Simulation summary

According to r2SCAN, the (210) surface of Zr2GeN4 [Fd-3m] has a surface formation energy of 1.39 J m⁻².
According to r2SCAN, the cubic KBaSnTaO₆(100) surface [#216] (remark: may be polar) has a surface formation energy of 1.25 J m⁻².
According to r²SCAN+SOC, the hexagonal HfV₆Ge₆(101̄1) surface [#191] (thickness t = 7.8 Å) (remark: doubtful: it includes the strain energy of another functional's geometry) has a surface formation energy of 1.96 J m⁻².
At the r2SCAN level, the (1-10) surface of Al11O15N [P1] (remark: may be polar) shows a surface formation energy of 1.72 J m⁻².
According to HISS, the monoclinic Cs₂SrSn₂Se₄(010) surface [#12] (thickness t = 6.3 Å) (remark: doubtful: it includes the strain energy of another functional's geometry) has a surface formation energy of 0.33 J m⁻².
At the r2SCAN level, the rhombohedral Ca₂MgTeO₆(0001) surface [#146] shows a surface formation energy of 0.93 J m⁻².
According to r2SCAN, the hexagonal WSiC₂(202̄3) surface [#186] has a surface formation energy of 2.54 J m⁻².
According to HSE06, the tetragonal YbNi₄P₂(001) surface [#136] (thickness t = 8.8 Å) (remark: doubtful: it includes the strain energy of another functional's geometry) has a surface formation energy of 1.73 J m⁻².
At the r2SCAN level, the (212) surface of ZrNiZn4 [Pmma] (no spin) shows a surface formation energy of 1.68 J m⁻².
According to SevenNet-l3i5 (machine-learned potential), the trigonal Hf₂NbC₃(101̄0) surface [#164] (thickness t = 8.4 Å) has a surface formation energy of 3.45 J m⁻².
At the r²SCAN+rVV10 level, the tetragonal La₃Ac₄Te₈(110) surface [#139] shows a surface formation energy of 0.54 J m⁻².
At the r2SCAN level, the hexagonal SrLa₄Si₃O₁₃(0001) surface [#173] (remark: may be polar) shows a surface formation energy of 1.75 J m⁻².
At the r2SCAN level, the orthorhombic Ti₆Mn₅Al(100) surface [#71] shows a surface formation energy of 1.81 J m⁻².
According to r2SCAN, the rhombohedral Sr₃MgSi₈(123̄2) surface [#155] has a surface formation energy of 0.79 J m⁻².
According to r²SCAN+U, the trigonal Mn₂Cr₅SbO₁₂(011̄1) surface [#164] (remark: may be polar) has a surface formation energy of 1.51 J m⁻².
According to LDA, the orthorhombic TiSiGe(010) surface [#43] (thickness t = 10.8 Å) (remark: doubtful: it includes the strain energy of another functional's geometry) has a surface formation energy of 2.09 J m⁻².